Simulation summary

- Fr<sub>4</sub>Au<sub>4</sub>SeS<sub>3</sub> (space group Imm2): r²SCAN+rVV10 heat of formation -0.87 eV per atom
- platinum gold fluoride PtAu<sub>2</sub>F<sub>6</sub> (space group P2<sub>1</sub>/c), free holes: r²SCAN + spin-orbit coupling (remark: The undoped crystal's own electrons and holes change the coefficient by 10 μV/K or more up to 10¹⁹ per cm³ at 600 K and up to 10²⁰ at 900 K, and the second set's often at heavier doping and lower temperature too. Those values hang on the gap, and on giving electrons and holes the same relaxation time. r2SCAN usually makes a gap too narrow. HSE06 gives these bands a gap of 1.52 eV) thermopower at room temperature for a doping level of 1e+18 cm⁻³ 678 uV/K, thermopower at room temperature for a doping level of 1e+19 cm⁻³ 480 uV/K, thermopower at room temperature for a doping level of 1e+20 cm⁻³ 288 uV/K, thermopower at room temperature for a doping level of 1e+21 cm⁻³ 127 uV/K
- barium plutonium titanium oxide BaPuTiO<sub>6</sub> (space group P-31c): r²SCAN+U E<sub>VBM</sub> − E<sub>VBM</sub>(opposite spin) 0.78 eV, E<sub>CBM</sub>(opposite spin) − E<sub>CBM</sub> 0.77 eV
- Ra2SrWO6 (space group C2/m): r2SCAN average distance from the Ra site to its 5 nearest neighbors 2.923 Å
- Ta<sub>3</sub>TeI<sub>3</sub>Br<sub>4</sub> (space group P3m1): r²SCAN+rVV10 hole effective mass in the ab plane 9.4 m₀, hole eff. mass (c direction) 5.8 m₀
- Bi2Cu(SeO3)4 (space group P21/c): r2SCAN heat of formation -0.99 eV per atom
- calcium copper iridium oxide CaCu<sub>3</sub>Ir<sub>4</sub>O<sub>12</sub> (space group Im-3): r2SCAN DOS(E<sub>F</sub>) 0.34 per eV per atom
- erbium copper tin sulfide Er<sub>3</sub>CuSnS<sub>7</sub> (space group P6<sub>3</sub>), (11-20) facet, Er-terminated, with Er and 3 S beneath: r2SCAN E<sub>surf</sub> 0.78 J/m2
- platinum molybdenum oxide PtMo<sub>2</sub>O<sub>8</sub> (space group P2/c): HSE06 calculated smallest valence-to-conduction band separation at the same k-point 2.52 eV, density 5.87 g cm⁻³, E<sub>hull</sub> (compound itself excluded from the hull) 99 meV per atom
- RuRh4Ni (space group Pm): PBEsol+DMFT largest persistent d-electron local moment in the paramagnet 0.243 μB, largest instantaneous d-shell moment m<sub>inst</sub> 1.629 μB, quasiparticle mass enhancement 1.389
- barium silver cobalt fluoride BaAgCoF<sub>6</sub> (space group P1): r²SCAN+U ratio of bulk to shear moduli (K/G) 2.03, longitudinal wave velocity 3.49 km/s, speed of sound (transverse waves) 1.91 km/s, mean sound speed 2.13 km/s, θ<sub>Debye</sub> 264 K, minimum lattice thermal conductivity 0.71 W/mK
- rubidium sodium barium antimonide Rb<sub>2</sub>Na<sub>2</sub>BaSb<sub>2</sub> (space group R-3m): r²SCAN+rVV10 ⟨V<sub>Bader</sub>⟩(Rb) 33.0 Å3, ⟨V<sub>Bader</sub>⟩(Na) 11.5 Å3, ⟨V<sub>Bader</sub>⟩(Ba) 31.5 Å3, ⟨V<sub>Bader</sub>⟩(Sb) 67.3 Å3
- C40 HfSn<sub>2</sub>: r2SCAN bulk modulus B 102 GPa
- La2TcPt3Si4 (space group P-4m2): r2SCAN calculated band-gap energy (incl. SOC) 0.00 eV
- potassium lanthanum telluride KLaTe<sub>2</sub> (space group R-3m), interstitial La: r²SCAN+rVV10 with HSE06 band edges (remark: further charges may be stable) number of unpaired electrons (q = +3) 0.00, number of unpaired electrons (q = +2) 1, number of unpaired electrons (q = +1) 2
- cesium rubidium beryllium phosphide Cs<sub>2</sub>Rb<sub>2</sub>BeP<sub>2</sub> (space group R-3m): PBEsol single-crystal elastic constant C33 36.42 GPa, single-crystal elastic constant C44 3.99 GPa, Hill-averaged Poisson ratio 0.322, longitudinal wave speed c<sub>L</sub> in a polycrystal 2.766 km/s, polycrystalline shear wave velocity 1.419 km/s, elastic-constant Debye temperature T<sub>D</sub> 141.9 K
- rubidium gold oxide RbAuO (space group I4/mmm), 300 K: r2SCAN Λ<sub>median</sub> of heat-carrying phonons 21 nm, median group velocity of heat-carrying phonons 1.2 km/s, median phonon scattering time for heat-carrying modes 14 ps
- pyrochlore Bi<sub>2</sub>Ir<sub>2</sub>O<sub>7</sub>(110)/tetragonal AlInAs<sub>2</sub>(100) [zincblende (110)]: r²SCAN+rVV10 minimum distance across the interface d<sub>min</sub> 1.76 Å, interface dipole -0.643 eV
- vanadium platinum boride V<sub>3</sub>PtB<sub>4</sub> (space group Pmmm): r2SCAN elastic stiffness constant C<sub>44</sub> 195 GPa, elastic stiffness constant C<sub>55</sub> 198 GPa, elastic stiffness constant C<sub>66</sub> 221 GPa
- CdPb<sub>2</sub>HgSTe<sub>3</sub> (space group Pm): LDA atomic volume 34.2 A^3/atom
- hafnium cobalt germanide Hf<sub>4</sub>Co<sub>7</sub>Ge<sub>6</sub> (space group Im-3m): r2SCAN Hf 5d electron count per atom (filled states) 3.2, centroid of the occupied Hf 5d PDOS (E<sub>F</sub> = 0) -3.31 eV, Co 3d electron count per atom (filled states) 7.9, centroid of the occupied Co 3d PDOS (E<sub>F</sub> = 0) -2.21 eV, Ge 4s electron count per atom (filled states) 1.3, centroid of the occupied Ge 4s PDOS (E<sub>F</sub> = 0) -9.81 eV
- silver mercury indium selenide AgHg<sub>2</sub>InSe<sub>4</sub> (space group Cm): HSE06 + spin-orbit coupling conduction-band effective mass along the lightest axis 0.054 m₀, largest eigenvalue of the electron effective-mass tensor 0.078 m₀, electron effective mass for density of states calculations 0.054 m₀, effective density of states for electrons at room temperature 3.1e+17 cm⁻³, effective mass of holes 0.41 m₀, m<sub>h</sub>* in the lightest direction 0.17 m₀
- rhombohedral Ga<sub>2</sub>O<sub>3</sub>(0001) on top of orthorhombic RuP<sub>2</sub>(010): r²SCAN+rVV10 with HSE06 band edges valence-band offset (film minus the substrate) -3.46 eV, conduction-band offset (film minus the substrate) 0.12 eV
- barium bismuth zinc oxide Ba<sub>3</sub>Bi<sub>2</sub>ZnO<sub>9</sub> (space group P-3m1): r2SCAN magnitude of the Zn quadrupole coupling constant 1.17 MHz, highest pure quadrupole resonance frequency of zinc 0.350 MHz
- potassium copper plutonium sulfide KCuPuS<sub>3</sub> (space group Cmcm): r2SCAN N<sub>v</sub> at room temperature 9.6e+19 cm⁻³, energy separation to the next valence band of the same spin 0.20 eV, energy distance to the opposite-spin VBM 0.44 eV
- CdHgSeTe (space group Pm), uniaxially strained by +1.6% along [001]: r2SCAN min. optical phonon freq. at Γ (imag. as negative) 19.44 cm^-1
- yttrium manganese tin oxide Y<sub>2</sub>MnSnO<sub>6</sub> (space group R3), 600 K: r²SCAN+U κ<sub>lat</sub> (a axis) 3.8 W/mK, lattice thermal conductivity along the b axis 3.8 W/mK, lattice thermal conductivity κ<sub>l</sub> in the c direction 3.5 W/mK
- TaVGaC (space group P-3m1): r2SCAN zz component of the Ta electric-field-gradient tensor in its principal axis system 12.4 ×10²¹ V/m², η of the EFG at Ta 0.00, magnitude of the Ta quadrupole coupling constant 951 MHz, highest pure quadrupole resonance frequency of tantalum 204 MHz, zz component of the V electric-field-gradient tensor in its principal axis system 0.43 ×10²¹ V/m², η of the EFG at V 0.00
- Yb2In (space group Pnma): r2SCAN unscreened Drude plasma energy 1.70 eV, minimum principal-axis bare plasma energy ħω_p,min 1.46 eV, energy of the lowest plasmon mode 11.48 eV, plasmonic quality factor −ε<sub>1</sub>/ε<sub>2</sub> at 633 nm 0.24, solar absorptance of an opaque sample 42 %, daylight transmission at 10 nm thickness 28 %
- SrCaTi2O6 (space group Imm2): LDA calculated energy band gap 2.12 eV
- Y-Zn-Ga compound Y<sub>2</sub>Zn<sub>2</sub>Ga (space group C2/m): r2SCAN unscreened Drude plasma energy 2.76 eV, minimum principal-axis bare plasma energy ħω_p,min 2.39 eV, energy of the lowest plasmon mode 13.35 eV, plasmonic quality factor −ε<sub>1</sub>/ε<sub>2</sub> at 633 nm 0.29, solar absorptance of an opaque sample 43 %, daylight transmission at 10 nm thickness 35 %
- RaPdTeO<sub>6</sub> (space group P312): r2SCAN ⟨V<sub>Bader</sub>⟩(Ra) 30.3 Å3, ⟨V<sub>Bader</sub>⟩(Pd) 11.2 Å3, ⟨V<sub>Bader</sub>⟩(Te) 8.8 Å3, ⟨V<sub>Bader</sub>⟩(O) 15.2 Å3